wurtzite zinc oxide (P6_3mc), O-site N adjacent to Zn-site Mg / hybrid DFT (HSE06) / net spin moment (charge 0) 1 μB / net spin moment (charge -1) 0 μB
monoclinic ZrO2 (P21/c), Mg on Zr's site next to Sr on Zr's site / hybrid DFT (HSE06) (remark: the host may rearrange around Mg_Zr–Sr_Zr(0)) / net spin moment (charge 0) 0 μB
cubic gallium phosphide, interstitial H adjacent to Ga-site Si / hybrid DFT (HSE06) / net spin moment (charge +2) 0 μB / net spin moment (charge 0) 0 μB
beta-gallium(III) oxide, interstitial Li adjacent to Ga-site Be / hybrid DFT (HSE06) / net spin moment (charge +1) 1 μB / net spin moment (charge 0) 0 μB
zinc blende boron nitride, interstitial H adjacent to N-site O / hybrid DFT (HSE06) / net spin moment (charge +2) 0 μB / net spin moment (charge 0) 0 μB
zinc blende ZnS (F-43m), S-site vacancy adjacent to S-site Cl / hybrid DFT (HSE06) (remark: the host may rearrange around Cl_S–v_S(-1)) / net spin moment (charge -1) 0 μB
monoclinic HfO2 (P21/c), Si on Hf's site next to Y on Hf's site / hybrid DFT (HSE06) (remark: some electrons of Si_Hf–Y_Hf(-2) may be the host's own) / net spin moment (charge -2) 1 μB
IGZO (P2/m), O-site N adjacent to Zn-site Li, compositionally ordered alloy / hybrid DFT (HSE06) (remark: the host may rearrange around Li_Zn–N_O(+6); Li_Zn–N_O(+6) may not be converged) / net spin moment (charge +6) 0 μB
alpha-gallium nitride, interstitial F adjacent to Ga-site Sc / hybrid DFT (HSE06) (remark: Sc_Ga–F_i can rearrange into a lower defect) / net spin moment (charge -1) 0 μB
cubic yttria, Y-site Ge adjacent to Y-site Al / hybrid DFT (HSE06) / net spin moment (charge +2) 1 μB
beta-silicon nitride, Si-site Mg adjacent to Si-site B / hybrid DFT (HSE06) / net spin moment (charge 0) 1 μB / net spin moment (charge -2) 1 μB / net spin moment (charge -3) 0 μB
zinc blende SiGe (F-43m), Ge-site vacancy adjacent to Si-site Sb, compositionally ordered alloy / hybrid DFT (HSE06) (remark: Sb_Si–v_Ge(-2) can rearrange into a lower defect; Sb_Si–v_Ge can rearrange into a lower defect) / net spin moment (charge -2) 1 μB
hafnium silicate (I4_1/amd), O-site vacancy adjacent to Si-site B / hybrid DFT (HSE06) / net spin moment (charge +2) 1 μB / net spin moment (charge +1) 0 μB / net spin moment (charge 0) 1 μB
A-lanthana, interstitial H adjacent to La-site Sr / hybrid DFT (HSE06) (remark: the host may rearrange around Sr_La–H_i(+1)) / net spin moment (charge +1) 1 μB
diamond cubic silicon (Fd-3m), interstitial O adjacent to a substitutional S impurity / hybrid DFT (HSE06) / net spin moment (charge +2) 0 μB / net spin moment (charge +1) 1 μB / net spin moment (charge 0) 0 μB
2H-aluminum nitride, Al-site Li adjacent to Al-site Be / hybrid DFT (HSE06) / net spin moment (charge -1) 2 μB / net spin moment (charge -2) 1 μB / net spin moment (charge -3) 0 μB
tetragonal germania, Ge-site Ga adjacent to Ge-site As / hybrid DFT (HSE06) / net spin moment (charge 0) 0 μB
tungstenite (tungsten disulfide) (P6_3/mmc), S-site N adjacent to S-site Cl / hybrid DFT (HSE06) / net spin moment (charge 0) 0 μB
α-quartz silica (P3_221), interstitial H adjacent to interstitial H / hybrid DFT (HSE06) (remark: the host may rearrange around H_i–H_i(-2)) / net spin moment (charge -2) 0 μB
zinc blende cadmium telluride (F-43m), Cd-site Ga adjacent to Cd-site Ag / hybrid DFT (HSE06) / net spin moment (charge 0) 0 μB
HZO (Pc), Zr-site Y adjacent to Hf-site Al, compositionally ordered alloy / hybrid DFT (HSE06) / net spin moment (charge -2) 0 μB
2H-MoS2 (P63/mmc), Ti on Mo's site next to a vacancy of S / hybrid DFT (HSE06) (remark: another spin is within 0.1 eV) / net spin moment (charge 0) 0 μB
rutile titanium dioxide (P4_2/mnm), O-site vacancy adjacent to Ti-site Nb / hybrid DFT (HSE06) (remark: sensitive to the host's soft mode) / net spin moment (charge 0) 3 μB
alpha-calcium fluoride, Ca-site Y adjacent to Ca-site La / hybrid DFT (HSE06) (remark: the host may rearrange around La_Ca–Y_Ca(-1)) / net spin moment (charge -1) 1 μB